PBE predicts that Mo3C2 (molybdenum carbide) (No. 62) has a unit cell volume of 226.2 Å³, a number of atoms in the cell of 20 and a volume per atom of 11.31 Å³.
SevenNet-0 (machine-learned potential) predicts that BaPb2Ti3O9 (Cmmm) has a volume of the unit cell (30 atoms) of 381.6 Å³.
r2SCAN gives intermetallic Y2NiRh (No. 225) a volume of the conventional unit cell (Z = 4) of 314.1 Å³.
PBEsol gives intermetallic Co4Ni (No. 87) a unit-cell volume of 104.0 Å³ and a number of atoms in the cell of 10.
PET-OMAD-S+D3(BJ) (machine-learned potential) gives MoN4Na2Si (No. 82) a unit cell volume of 209.5 Å³ and a number of atoms in the cell of 16.
PBE predicts that K2SrOsO6 (potassium strontium osmium oxide) (No. 14) has a unit cell volume (Z = 2) of 321.4 Å³.
r2SCAN gives LaIrSn2 (Immm) a volume of the conventional unit cell (32 atoms) of 784.3 Å³.
r2SCAN+D3(BJ) predicts that HfS2Se2W (No. 6) has a cell volume V of 251.3 Å³, a number of formula units Z of 2 and a volume per atom of 20.94 Å³.
MACE-MPA-0 (machine-learned potential) gives intermetallic Ag2In2Sn (No. 127) a cell volume of 231.8 Å³ and a number of atoms in the cell of 10.
rev-vdW-DF2 predicts that TiTaSe4 (titanium tantalum selenide) (No. 164) has a unit cell volume (Z = 1) of 129.7 Å³.
PBEsol predicts that SnSi3 (tin silicide) (No. 115) has a unit cell volume of 92.78 Å³ and a number of formula units Z of 1.
rev-vdW-DF2 predicts that VPt2S4Te2 (C2/m) has a unit cell volume (Z = 2) of 387.7 Å³.
PW91 predicts that L10 AuPd has a unit cell volume of 33.30 Å³ and a number of atoms in the cell of 2.
r2SCAN gives NaZn4As3 (sodium zinc arsenide) (No. 166) a cell volume V (hexagonal axes) of 485.3 Å³, a number of atoms in the cell of 24 and a volume per atom of 20.22 Å³.
r2SCAN gives chalcopyrite copper aluminum diselenide a cell volume of 345.8 Å³, a number of atoms in the cell of 16 and a volume per atom of 21.61 Å³.
r2SCAN+SOC gives Y2Ga2Se (yttrium gallium selenide) (No. 166) a cell volume V (hexagonal axes, 15 atoms) of 334.6 Å³ and a volume per atom of 22.30 Å³.
r2SCAN gives BaCdCu4O6 (barium cadmium copper oxide) (No. 12) a unit cell volume (Z = 2) of 320.6 Å³ and a volume per atom of 13.36 Å³.
r2SCAN predicts that SrLa2CuO5 (strontium lanthanum copper oxide) (No. 12) has a unit-cell volume (18 atoms) of 275.8 Å³.
r2SCAN predicts that LiIn2AlF6 (Fm-3m) has a unit cell volume of 535.2 Å³ and a number of formula units Z of 4.
LDA predicts that gamma-GeTe (Pnma) (remark: doubtful) has a conventional cell volume of 199.6 Å³, a number of atoms in the cell of 8 and a volume per atom of 24.96 Å³.
MACE-MPA-0 (machine-learned potential) gives BaCaNbO6Ti (No. 99) a volume of the unit cell (10 atoms) of 131.9 Å³.
r2SCAN gives Fe5O8 (iron oxide) (No. 5) a unit-cell volume (Z = 2) of 277.2 Å³ and a volume per atom of 10.66 Å³.
PBEsol gives AuCu2InSe4Ti (No. 111) a conventional cell volume (9 atoms) of 217.1 Å³.
PET-OMAD-S (machine-learned potential) gives BaMoSbO6 (P312) a cell volume of 141.9 Å³, a number of formula units Z of 1 and a volume per atom of 15.77 Å³.
RPBE predicts that orthorhombic calcium bromide has a unit cell volume (Z = 2) of 220.4 Å³.
HSEsol gives MgSn3S2Se2 (R3m) a volume of the unit cell (hexagonal axes, 24 atoms) of 567.5 Å³ and a volume per atom of 23.65 Å³.
r2SCAN predicts that intermetallic Sc3Ti3W2Zn4 (No. 139) has a volume of the conventional unit cell (Z = 2) of 411.6 Å³.
PBE predicts that Cs3Fe3O12Se2 (No. 5) has a cell volume V of 899.6 Å³, a number of atoms in the cell of 40 and a volume per atom of 22.49 Å³.
PBEsol predicts that Mg3ZnO4 (magnesium zinc oxide) (No. 65) has a unit cell volume of 151.0 Å³, a number of formula units Z of 2 and a volume per atom of 9.435 Å³.
PET-OMat-S (machine-learned potential) gives intermetallic CoNi5 (No. 189) a unit cell volume (Z = 1) of 64.86 Å³ and a volume per atom of 10.81 Å³.
r2SCAN predicts that SbSc6Se4 (No. 12) has a volume of the conventional unit cell of 490.4 Å³ and a number of formula units Z of 2.
PBEsol gives Y2AlSi2 (Immm) a unit cell volume of 198.3 Å³, a number of atoms in the cell of 10 and a volume per atom of 19.83 Å³.